DFT results

Calculations on Bi2VO5 (I4mm) with r2SCAN+rVV10 yield a conventional cell volume (Z = 2) of 220.8 Å³ and a volume per atom of 13.80 Å³. With PBE+D3(BJ), we obtain for Cd<sub>2</sub>SSe (P3m1) a conventional cell volume of 109.0 Å³ and a number of formula units Z of 1.